With r²SCAN, we obtain for Ba2Fe2OSe2F2 [I4/mmm] (remark: without LO-TO splitting) a highest phonon wavenumber at q = 0 (without LO–TO splitting) of 337 cm⁻¹.

With GGA-PBEsol, we obtain for ZrHfGa6 [P4/mmm, No. 123] (remark: without LO-TO splitting) a highest phonon wavenumber at q = 0 (without LO–TO splitting) of 223 cm⁻¹.

With GGA-PBEsol, we obtain for Cu2SbTe [P-6m2, No. 187] (remark: without LO-TO splitting) a highest phonon wavenumber at q = 0 (without LO–TO splitting) of 192 cm⁻¹.

With GGA-PBEsol, we obtain for MnFe5Al4 [P4/mmm, No. 123] (remark: doubtful; without LO-TO splitting) a highest phonon wavenumber at q = 0 (without LO–TO splitting) of 366 cm⁻¹.

Calculations on Sn3SiGe4 [Cm, No. 8] (+3% strain along [001], no Poisson relaxation) with r²SCAN (remark: without LO-TO splitting) yield a highest phonon wavenumber at q = 0 (without LO–TO splitting) of 335 cm⁻¹.

Calculations on K3RbAg2Bi2 [Pm, No. 6] with PET-OMat-S+D3(BJ) (machine-learned potential) (remark: without LO-TO splitting) yield a highest phonon wavenumber at q = 0 (without LO–TO splitting) of 164 cm⁻¹.

With EAM (force field), we obtain for FeNiCo16 [C2/m, No. 12] (remark: without LO-TO splitting) a highest phonon wavenumber at q = 0 (without LO–TO splitting) of 314 cm⁻¹.

With r²SCAN, we obtain for barium gallate (BaGa2O4) [P63, No. 173] (remark: without LO-TO splitting) a highest phonon wavenumber at q = 0 (without LO–TO splitting) of 802 cm⁻¹.